{"compound": "Ti3N2", "space_group": "C2/m, No. 12", "method": "r²SCAN", "total magnetic moment per formula unit [μB]": 0.00}
{"compound": "2H-BaCoO3", "space_group": "P63/mmc", "method": "GGA-PBE", "total magnetic moment [μB per formula unit]": 1.01}